Simulation summary

r2SCAN+rVV10 gives h-BN monolayer in contact with PdBi₂ an unrelaxed work of separation W_sep of 0.283 J/m², a monolayer–substrate separation of 3.702 Å, a work function Φ of the contact of 3.823 eV and an E_vac(with sheet) − E_vac(without sheet) of -0.334 eV.
r2SCAN+rVV10 predicts that WS₂ monolayer in contact with Ga(010) has an unrelaxed work of separation W_sep of 0.353 J/m², a monolayer–substrate separation of 3.098 Å and a work function Φ of the contact of 4.803 eV.
r2SCAN+rVV10 gives monolayer PtSe2 on Ag(110) an unrelaxed work of separation W_sep of 0.900 J/m², a monolayer–substrate separation of 2.40 Å, a work function Φ of the contact of 4.17 eV and an E_vac(with sheet) − E_vac(without sheet) of 0.582 eV.
r2SCAN+rVV10 gives MoSSe monolayer (Se side down) in contact with Sb(0001) an unrelaxed work of separation W_sep of 0.256 J/m², a monolayer–substrate separation of 3.544 Å, a work function Φ of the contact of 4.190 eV and an E_vac(with sheet) − E_vac(without sheet) of 0.720 eV.
r2SCAN+rVV10 gives α-In₂Se₃ monolayer (octahedral In down) in contact with TiS₂ an unrelaxed work of separation W_sep of 0.248 J/m², a monolayer–substrate separation of 3.28 Å, a work function Φ of the contact of 6.00 eV and an E_vac(with sheet) − E_vac(without sheet) of -1.51 eV.
r2SCAN+rVV10 predicts that α-In₂Se₃ monolayer (tetrahedral In down) in contact with Zn(0001) has an unrelaxed work of separation W_sep of 0.323 J/m², a monolayer–substrate separation of 3.32 Å, a work function Φ of the contact of 4.340 eV and an E_vac(with sheet) − E_vac(without sheet) of 1.244 eV.
r2SCAN+rVV10 predicts that HfS₂ monolayer in contact with Cu(111) has an unrelaxed work of separation W_sep of 0.943 J/m², a monolayer–substrate separation of 2.276 Å, a work function Φ of the contact of 4.975 eV and an E_vac(with sheet) − E_vac(without sheet) of 0.027 eV.
r2SCAN+rVV10 gives arsenene monolayer in contact with Cr(100) (remark: the sheet didn't stay whole) an unrelaxed work of separation W_sep of 4.710 J/m², a monolayer–substrate separation of 1.764 Å, a work function Φ of the contact of 4.148 eV and an E_vac(with sheet) − E_vac(without sheet) of 0.553 eV.